CsNaMgSe$_{2}$ (space group I$\bar{4}$m2) / PET-OMAD-S (machine-learned potential) / cell volume (Z = 2) 296.1 Å³
Pu3F8 (space group Pm-3m) / r²SCAN+U / conventional cell volume (Z = 1) 189.1 Å³
GaAl$_{2}$N$_{3}$ (space group Cm) / r²SCAN+rVV10 / volume of the conventional unit cell (Z = 4) 256.6 Å³
TiV$_{4}$Fe$_{5}$ (space group P4/mmm) / r2SCAN / unit cell volume 128.3 Å³ / number of atoms in the cell 10 / volume per atom 12.83 Å³
NbSn2 (space group I4/mcm) / r2SCAN / cell volume V (Z = 4) 269.5 Å³
Ga4NPAs2 (space group I-42m) / PBEsol / cell volume 599.7 Å³ / number of formula units Z 4
GeBiSbTe4 (space group R3m) / rev-vdW-DF2 / unit-cell volume (hexagonal axes) 669.9 Å³ / number of formula units Z 3
YThV$_{2}$Si$_{2}$ (space group P4mm) / r2SCAN / cell volume (6 atoms) 119.5 Å³
Ni$_{3}$Pt$_{13}$ (space group Amm2) / r2SCAN / unit cell volume (32 atoms) 468.2 Å³
K$_{2}$ZrV$_{2}$O$_{8}$ (space group P$\bar{3}$) / r2SCAN / unit cell volume (Z = 1) 232.3 Å³ / volume per atom 17.87 Å³
YAgAs (space group P6$_{3}$/mmc) / r²SCAN+rVV10 / unit cell volume (6 atoms) 124.8 Å³
Ga$_{2}$AlSb$_{3}$ (space group P3m1) / PBE+D3(BJ) / volume of the conventional unit cell 346.2 Å³ / number of atoms in the cell 12